Computed values

Sr3Ge5 (space group Fdd2) / DFT-r2SCAN / ρλ along the worst axis 200 ×10⁻¹⁶ Ω m²
V5PdPt4 (space group P4/mmm) / DFT-r2SCAN / ρλ along the worst axis 13.8 ×10⁻¹⁶ Ω m²
ordered ScMg₀.₇₅Zn₀.₂₅ (space group #123) / DFT-r2SCAN / ρλ along the worst axis 28.1 ×10⁻¹⁶ Ω m²
TaNiB (space group Pnma) / DFT-r2SCAN / ρλ along the worst axis 149 ×10⁻¹⁶ Ω m²
Ag₅Se₂S (space group #44) / DFT-r2SCAN / ρλ along the worst axis 29.6 ×10⁻¹⁶ Ω m²
Ba₂SrAlO (space group #123) / r²SCAN+rVV10 / ρλ along the worst axis 53.4 ×10⁻¹⁶ Ω m²
MoCr₂Rh₅ (space group #139) / DFT-r2SCAN / ρλ along the worst axis 7.10 ×10⁻¹⁶ Ω m²
LaZnBi₂ (space group #129) / r²SCAN+rVV10 / ρλ along the worst axis 155 ×10⁻¹⁶ Ω m²
LaMg₂Cu₂ (space group #12) / DFT-r2SCAN / ρλ along the worst axis 22.9 ×10⁻¹⁶ Ω m²
Rb₃Ag₂MgBr₉ (space group #164) / r²SCAN+rVV10 / ρλ along the worst axis 149 ×10⁻¹⁶ Ω m²
Y₄RhTe₂Se (space group #10) / r²SCAN+rVV10 / ρλ along the worst axis 30.1 ×10⁻¹⁶ Ω m²
Zr₃NiIr₂Al₃ (space group #189) / DFT-r2SCAN / ρλ along the worst axis 62.4 ×10⁻¹⁶ Ω m²
Mn₃Co₄Ge (space group #139) / DFT-r2SCAN / ρλ along the worst axis 17.4 ×10⁻¹⁶ Ω m² / transport spin polarization 98 %
ZrCuP (space group P-6m2) / DFT-r2SCAN / ρλ along the worst axis 61.5 ×10⁻¹⁶ Ω m²
TbIr₂Ge₂ (space group #129) / DFT-r2SCAN / ρλ along the worst axis 46.9 ×10⁻¹⁶ Ω m²
Y₈C₄Bi (space group #12) / DFT-r2SCAN / ρλ along the worst axis 74.3 ×10⁻¹⁶ Ω m² / transport spin polarization 27 %
La₂IrCuGe₄ (space group #38) / DFT-r2SCAN / ρλ along the worst axis 56.1 ×10⁻¹⁶ Ω m²
NiInGa₂ (space group #63) / DFT-r2SCAN / ρλ along the worst axis 16.2 ×10⁻¹⁶ Ω m²
LaOs₂Si₂ (space group #139) / DFT-r2SCAN / ρλ along the worst axis 23.5 ×10⁻¹⁶ Ω m²
La₂YIr₄Ge₃ (space group #115) / DFT-r2SCAN / ρλ along the worst axis 24.9 ×10⁻¹⁶ Ω m²
Ta₂NiSe₇ (space group #12) / r²SCAN+rVV10 / ρλ along the worst axis 287 ×10⁻¹⁶ Ω m²
SrCa8Ag6 (space group R-3) / DFT-r2SCAN / ρλ along the worst axis 21.7 ×10⁻¹⁶ Ω m²
Rb₂IrBr₂Cl₄ (space group #139) / r²SCAN+rVV10 / ρλ along the worst axis 58.0 ×10⁻¹⁶ Ω m² / transport spin polarization -100 %
Ca₂YSc (space group #99) / DFT-r2SCAN / ρλ along the worst axis 64.1 ×10⁻¹⁶ Ω m² / transport spin polarization -30 %